Simulation summary

Li4Ga3Si3O12Cl in P-43n by r²SCAN (remark: signs depend on the cell's orientation) → r$_{41}$ -0.64 pm/V
La3 Pa1 Rb3 S8 in R$\bar{3}$m, rhombohedral by r2SCAN+rVV10 → shortest Pa–S distance 2.75 angstrom, shortest La–S distance 2.89 angstrom, shortest Rb–S distance 3.37 angstrom
Rb2WBr2F4 in I4/mmm by HSE06 → maximum magnitude of the atomic-sphere moment μ(W) 0.87 μB
LiPrO2 in P21/c, Pr on Li's site by HSE06 (remark: 4f levels left out) → ε(−1/−2) − E$_v$ 4.87 eV
Nb2GaC MAX phase in P63/mmc, Br substituting for C, 1 in 8 by MS1 → electronic DOS in a window of about ±0.4 eV centered on the Fermi energy 0.447 states/eV per atom
rubidium tetraiodozincate in P2$_1$/m, monoclinic by r2SCAN+rVV10 → G-modulus 4.5 GPa, Young's modulus 12.0 GPa, ν 0.33, mass per unit volume 4.19 g/cm^3, B 11.5 GPa, universal elastic anisotropy index 4.7
Heusler Ni$_2$HfAl, (111) face, spin polarization neglected by PBEsol → specific surface energy 2.36 J/m²
C1 Rh3 Sc1 in Pm$\bar{3}$m, cubic, (111) face, terminated by half a plane of C over ScRh$_3$ by r²SCAN → specific surface energy 1.99 J/m²
W(110) on C(0001) (graphite structure) by r2SCAN+rVV10 (remark: this method failed its lab check) → work of separation 0.81 J/m², W$_{ad}$ (capped at 2γ_metal) 0.81 J/m², Young contact angle θ$_Y$ 142 degrees; vs lab value: W on C (graphite): work of adhesion 0.014 J/m² (in dry N2, not clean surfaces in vacuum; DMT contact model, AFM colloidal probe pull-off)
Al3 Cu1 P2 Se2 in P$\bar{4}$m2, tetragonal, selenium-on-phosphorus antisite by HSE06 → ε(+1/0) − E$_v$ 1.83 eV, E$_c$ − ε(+1/0) 0.08 eV
ScCl3 in R-3 by r2SCAN+rVV10 → average vibrational frequency of the scandium atoms 228 cm-1, average vibrational frequency of the chlorine atoms 179 cm-1
Ir1 Li1 Na2 O4 in P2/m, monoclinic by r²SCAN → root-mean-square displacement of Na along one axis at 298 K 0.096 angstrom, root-mean-square displacement of Li along one axis at 298 K 0.122 angstrom, root-mean-square displacement of Ir along one axis at 298 K 0.057 angstrom, root-mean-square displacement of O along one axis at 298 K 0.077 angstrom
In1 Mg2 O6 Ta1 in R3, rhombohedral by r²SCAN → G-modulus 86 GPa, Young's modulus 222 GPa
cubic BAs in F-43m, As vacancy by r2SCAN with HSE06 band edges (remark: further charges may be stable) → ε(−2/−3) − E$_v$ 1.79 eV, E$_c$ − ε(−2/−3) 0.04 eV
Pd1 Zn3 Zr4 in P4/mmm, tetragonal by r²SCAN → Pd magnetic moment 0.11 μB
Rh2 Sc1 Zr1 in Fm$\bar{3}$m, cubic by PBEsol → B$_0$ 167 GPa
Br6 K2 Np1 in P$\bar{3}$1m, trigonal by HSE06 → computed smallest valence-to-conduction band separation at the same k-point 3.12 eV
cobalt phosphosulfide in Pbca, orthorhombic, T/K = 300 by r²SCAN → percentage ratio of third-order to harmonic forces under classical thermal sampling 11, percentage contribution of four-phonon processes to the scattering of heat-carrying phonons 3, 100 × κ$_C$/(κ$_P$ + κ$_C$) 1
As2 Ca1 Pd4 in P4$_2$/mnm, tetragonal by r²SCAN → Fermi-level DOS projected onto Ca 3d orbitals (per eV per Ca atom) 0.30, Fermi-level DOS projected onto Pd 4d orbitals (per eV per Pd atom) 0.38, Fermi-level DOS projected onto As 4s orbitals (per eV per As atom) 0.030, Fermi-level DOS projected onto As 4p orbitals (per eV per As atom) 0.59
Cl5 Fe1 Pb1 in C2/c, monoclinic by r2SCAN+U+rVV10 → enthalpy of formation -1.09 eV/atom
triclinic Na3BiO(OH)4·2H2O in P-1, No. 2 by r2SCAN+rVV10 → electron effective mass parallel to the layers 1.7 m0, electron effective mass m$_n$* (density of states) 2.9 m0, electron effective density of states (Nc) at 300 K 1.2e+20 per cm³, energy offset of the second conduction band from the first 0.27 eV, m$_h$ 11 m0, in-plane hole effective mass 8.2 m0
Mg1 Nb4 O12 V1 in P1, triclinic by r2SCAN+U → hydrostatic pressure coefficient of the energy gap 0.5 meV/GPa, computed ∂E$_g$/∂(ln V) -0.05 eV, relative change in magnetic moment per unit volumetric strain, (dM/M)/(dV/V) 0.25, B 106 GPa
CsHgRhF6 in P312 by r²SCAN → electron effective mass m$_n$* (density of states) 1.1 m0, electron effective density of states (Nc) at 300 K 3e+19 per cm³, energy offset of the second conduction band from the first 0.85 eV, valence-band density-of-states effective mass 44 m0, effective density of states for holes at T = 300 K 7.3e+21 per cm³, energy separation ΔE to the next valence band 0.00 eV
Sb3 Si3 Zr10 in P$\bar{6}$2m, hexagonal by r²SCAN → electronic density of states N(E$_F$) with SO coupling 0.56 per eV per atom